Simulation summary

Ti2Ag2Al (I4/mmm), wavelength: 300, thickness: 10
functional: PBEsol
lowest plasma energy ħω_p over all polarisations: 2.97 eV
principal plasma energy ratio ħω_p,mid/ħω_p,max: 1
reflectance R at λ = 300 nm: 44 %
negative of the ratio of the real to the imaginary part of the permittivity at 300 nm: 0.10
CIE L*: 81
CIELAB red–green component: -1